{"compound": "Hg4S3Se", "space_group": "P-4m2, No. 115", "method": "N12", "unit-cell volume [Å³]": 213.6, "number of formula units Z": 1}
{"compound": "TlBa2TaO6", "space_group": "Fm-3m, No. 225", "method": "PBE", "unit-cell volume [Å³]": 615.6, "number of atoms in the cell": 40, "volume per atom [Å³]": 15.39}